First-principles data

Q: What does DFT (r2SCAN) give for HgPdTeO6 [P-31c, trigonal]?
A: The ΔE(VB1–VB2) is 0.00 eV.

Task: estimate the DFT (r2SCAN) result for a Ca3SiO(120) slab [Pnma, orthorhombic].
Answer: γ_surf 1.01 J/m^2

Task: estimate the r²SCAN+rVV10 result for ordered Ba3PdI1.5Br0.5 [C2/m, monoclinic].
Answer: bromine electric field gradient (Vzz) 2.24 ×10²¹ V/m², bromine electric field gradient (EFG) asymmetry parameter 0.05, absolute value of eQV_zz/h at the bromine nucleus 16.7 MHz and highest ν_NQR(Br) 8.36 MHz

Q: What does DFT (r2SCAN) give for LaRhO3 [Cmcm, orthorhombic]?
A: The C11 is 387 GPa, the C12 is 110 GPa, the C13 is 107 GPa, the C22 is 244 GPa, the C23 is 172 GPa and the C33 is 365 GPa.

Q: What does DFT (PBEsol) give for Mn3FeB4 [Pm]?
A: The density of states within about 0.4 eV of the Fermi energy is 0.553 states/eV per atom, the spin polarization near the Fermi level is -10.48 % and the maximum local spin moment is 1.801 μ_B.

Task: estimate the r²SCAN+rVV10, harmonic result for Mg2ZnAs2 [P3m1, trigonal] (element: Mg).
Answer: lowest optical phonon frequency ω_opt(Γ) in r2SCAN (< 0 if imaginary) 96 cm⁻¹, r2SCAN maximum zone-center phonon frequency without the nonanalytic correction 310 cm⁻¹, lowest r2SCAN phonon frequency at zone-boundary points q = G/2 (negative if imaginary) 48 cm⁻¹, largest imaginary phonon frequency (r2SCAN, given as negative, 0 if none) 0 cm⁻¹, highest phonon frequency calculated with r2SCAN 327 cm⁻¹ and mode-averaged phonon frequency ω_avg from the r2SCAN meta-GGA 171 cm⁻¹

Task: estimate the r²SCAN shifted to the HSE06 gap result for ordered Cs0.25Na0.5Li0.25F [Cmcm, orthorhombic].
Answer: long-wavelength refractive index 1.43, electronic part of the relative permittivity (εel) 2.05, n(589 nm) 1.44, Δn (long-wavelength limit) 0.012, optical anisotropy Δn (589 nm) 0.012 and reciprocal dispersive power 86

Task: estimate the hybrid DFT (HSE06) result for Ca4N2S [Pnma] (carriers: holes).
Answer: HSE06 hole effective mass along the lightest direction 0.75 m_0, largest eigenvalue of the HSE06 hole effective mass tensor 5.63 m_0, assured hole DOS mass mdh calculated with the HSE06 hybrid functional 2.33 m_0, p-type Fermi surface complexity factor calculated with the HSE06 hybrid functional 1.5, assured HSE06 complexity factor for holes 1.5 and HSE06 minimum direct VB1–VB2 splitting near the VBM 0.00 eV

Q: What does DFT (r2SCAN) give for Ti6Al2C [Fm-3m, cubic]?
A: The theoretical band-gap energy is 0.00 eV.

Task: estimate the HSE03 result for SrLa2Cu [P4mm, tetragonal] (fixed SrLa2Ag cell).
Answer: theoretical band-gap energy 0.00 eV

Q: What does r²SCAN+rVV10 give for La3BiAsO [P21/m]?
A: The C44 is 26.8 GPa, the C55 is 23.2 GPa, the C66 is 55.2 GPa, the C15 is -0.3 GPa, the C25 is -3.7 GPa and the C35 is -2.0 GPa.

Task: estimate the DFT (r2SCAN) result for Zn12Al17 [I-43m].
Answer: 3d-projected electron count per Zn site in the occupied bands 9.9, mean energy of the filled zinc 3d states measured from the Fermi level -8.10 eV, 3p-projected electron count per Al site in the occupied bands 2.5 and mean energy of the filled aluminum 3p states measured from the Fermi level -4.53 eV

Q: What does HSE06+D3 give for Li2ZrF6 [P-31m, trigonal]?
A: The theoretical smallest direct gap is 9.26 eV.

Q: What does r²SCAN + spin-orbit coupling give for Y2Si9B36C [Cm, monoclinic]?
A: The valence-band spin splitting Δv is 0.00 meV and the conduction-band spin splitting Δc is 0.00 meV.

Q: What does DD-r²SCANH with spin-orbit coupling give for CaLu2O4 [Pnma]?
A: The theoretical band-gap energy is 6.44 eV.

Task: estimate the r²SCAN+rVV10 result for the 237Np Mössbauer spectrum of K3NpPu3S8 [R-3m].
Answer: Np Mössbauer shift δ (w.r.t. NpAl2) 2 mm/s